AgAs6LiSi3Sn2 [I222, orthorhombic], temperature: 300, bands: hse06, carriers: holes, doping: 19 by AMSET without the carriers' screening of phonons (r2SCAN's bands fitted to HSE06's, with spin-orbit coupling) => Seebeck coefficient with 10¹⁹ holes per cm³ at 300 K by AMSET 328 μV/K, peak power factor with holes at 300 K by AMSET 18.2 μW/(cm K²), peak power factor with holes at 300 K by AMSET along the best axis 26.1 μW/(cm K²), ratio of the best axis's peak power factor with holes at 300 K by AMSET to the worst axis's at that doping 3.6, peak figure of merit with holes at 300 K for an assumed lattice 0.45